Simulation summary

Within r²SCAN, Ag₂InGeS₄ (I4̄, #82) is found to have a cell volume (Z = 2) of 384.3 Å³. Within SCAN+rVV10, CsICl2 (P63/mmc) is found to have a cell volume (Z = 2) of 409.9 Å³ and a volume per atom of 51.24 Å³. ScHf₂Sn (Cmcm, #63) was studied in r2SCAN+rVV10, where its conventional cell volume equals 345.0 Å³ and its number of formula units Z equals 4. Within PET-OMAD-S (machine-learned potential), VWN (P4/nmm, #129) is found to have a cell volume of 65.20 Å³ and a number of atoms in the cell of 6. Within r2SCAN+rVV10, PNO₅ (P2₁, #4) is found to have a volume of the conventional unit cell (14 atoms) of 169.7 Å³. Within r²SCAN, PaMn₂P₂ (I4/mmm, #139) is found to have a conventional cell volume of 152.2 Å³, a number of formula units Z of 2 and a volume per atom of 15.22 Å³. LaZnAs₂ (P4/nmm, #129) was studied in SevenNet-l3i5 (machine-learned potential), where its volume of the unit cell equals 180.7 Å³ and its number of atoms in the cell equals 8. Cs₂AgGaCl₆ (Fm3̄m, #225) was studied in PET-MAD-S 1.6 (machine-learned potential), where its unit-cell volume equals 1087 Å³ and its number of atoms in the cell equals 40.